Simulation summary

Q: What does r2SCAN+rVV10 give for Ba2BiInS5 in #36?
A: The E_f is -1.52 eV/atom.